Computed values

Task: estimate the LDA result for Pb3Ge5 (Amm2).
Answer: cell volume (16 atoms) 437.2 Å³

Task: estimate the PBE+D3(BJ) result for tetragonal Pb2Au (#140).
Answer: cell volume (12 atoms) 307.2 Å³

Q: What does PET-OMAD-S+D3(BJ) (machine-learned potential) give for GaSe (C2/m)?
A: The cell volume is 544.2 Å³ and the number of formula units Z is 12.

Task: estimate the r2SCAN result for PdSeO4 (C2/c).
Answer: cell volume (Z = 4) 369.1 Å³ and volume per atom 15.38 Å³

Task: estimate the SevenNet-l3i5 (machine-learned potential) result for orthorhombic HfZrS2 (#51).
Answer: cell volume 140.4 Å³ and number of formula units Z 2

Task: estimate the r2SCAN result for triclinic SrGeO3 (#2).
Answer: cell volume 904.2 Å³, number of atoms in the cell 60 and volume per atom 15.07 Å³

Q: What does r2SCAN give for triclinic Mn7C (#2)?
A: The cell volume is 798.7 Å³, the number of atoms in the cell is 64 and the volume per atom is 12.48 Å³.

Task: estimate the PET-OMat-S (machine-learned potential) result for tetragonal TiV4Mo3 (#123).
Answer: cell volume (8 atoms) 116.9 Å³

Q: What does r2SCAN give for orthorhombic KZnScF6 (#74)?
A: The cell volume (36 atoms) is 596.5 Å³.

Task: estimate the r2SCAN result for Pb5Ge3O8 (I4mm).
Answer: cell volume (Z = 2) 568.4 Å³

Q: What does r²SCAN+U give for CdMn3O4 (Pm-3m)?
A: The cell volume (Z = 1) is 92.64 Å³.

Q: What does PBEsol give for cubic HfSc3N4 (#221)?
A: The cell volume is 89.23 Å³ and the number of formula units Z is 1.

Task: estimate the PET-MAD-S 1.6 (machine-learned potential) result for tetragonal HfWO4 (#123).
Answer: cell volume (6 atoms) 61.83 Å³

Task: estimate the HSEsol result for trigonal Ta3VC2P2 (#164).
Answer: cell volume 200.1 Å³ and number of formula units Z 2

Task: estimate the PBEsol result for cubic AgPb3 (#225).
Answer: cell volume (16 atoms) 425.9 Å³

Q: What does optB88-vdW give for SrAg2Al (R-3m)?
A: The cell volume (hexagonal axes, 12 atoms) is 298.4 Å³.